DFT results

## Rb2LaBiTe4 [P2/m]
PET-MAD-S 1.6 (machine-learned potential) results
cell volume V: 319.7 Å³
number of formula units Z: 1

## Na3GdBr6 [P21/c]
r²SCAN+rVV10 results
cell volume V (Z = 2): 579.0 Å³

## LiLaBiAs [P4/nmm]
DFT-PBEsol results
cell volume V: 192.5 Å³
number of atoms in the cell: 8

## Hf4TiN4 [I4/m]
DFT-PBEsol results
cell volume V (18 atoms): 219.0 Å³

## Zn2SSe [Pmc21]
PET-OMat-S+D3(BJ) (machine-learned potential) results
cell volume V: 168.3 Å³
number of atoms in the cell: 8

## L12 TmPt3
DFT-r2SCAN results
cell volume V (Z = 1): 66.72 Å³

## PbCl2F [I4/mmm]
DFT-r2SCAN results
cell volume V (Z = 4): 518.6 Å³

## SnPtS2Te2 [P3m1]
rev-vdW-DF2 results
cell volume V: 152.4 Å³
number of formula units Z: 1

## Ti2NbN3 [I4/mmm]
DFT-PBEsol results
cell volume V (12 atoms): 116.9 Å³

## YGa3N4 [R3m]
DFT (LDA) results
cell volume V (hexagonal axes, Z = 3): 303.2 Å³
volume per atom: 12.63 Å³

## YbOsB2 [Pnma]
DFT-r2SCAN results
cell volume V: 192.0 Å³
number of atoms in the cell: 16
volume per atom: 12.00 Å³

## Ca4N5 [Pbam]
DFT-PBE results
cell volume V: 271.3 Å³
number of formula units Z: 2

## Pd8GeBi2 [Immm]
DFT-r2SCAN results
cell volume V: 377.3 Å³
number of formula units Z: 2

## Tl3Dy2ErTe6 [C2/m]
r²SCAN+rVV10 results
cell volume V: 810.0 Å³
number of formula units Z: 2

## Sr2BiTaO6 [Pmm2]
DFT-PBEsol results
cell volume V: 166.6 Å³
number of formula units Z: 1

## CaAuZn2Ge [I4mm]
vdW-DF-cx results
cell volume V (10 atoms): 188.1 Å³

## Mo2RhPt [Cmmm]
DFT-PBEsol results
cell volume V: 116.8 Å³
number of atoms in the cell: 8
volume per atom: 14.60 Å³

## TiV3W6Hg2 [P-1]
DFT-r2SCAN results
cell volume V (Z = 2): 397.9 Å³

## VFe3 [Fmmm]
DFT-PBEsol results
remark: doubtful
cell volume V (Z = 4): 181.1 Å³

## Dy12Re5C15 [P-62m]
DFT-r2SCAN results
cell volume V: 503.7 Å³
number of atoms in the cell: 32

## LaPt [Cmcm]
DFT-r2SCAN results
cell volume V (8 atoms): 202.4 Å³
volume per atom: 25.30 Å³

## KAgN2S6 [R3m]
SOGGA results
cell volume V (hexagonal axes, Z = 3): 591.0 Å³

## C15H14FNO2 [P-1]
r²SCAN+rVV10 results
cell volume V (Z = 2): 598.0 Å³

## W2O3 (tungsten(III) oxide) [R-3c]
DFT-r2SCAN results
cell volume V (hexagonal axes): 320.1 Å³
number of formula units Z: 6
volume per atom: 10.67 Å³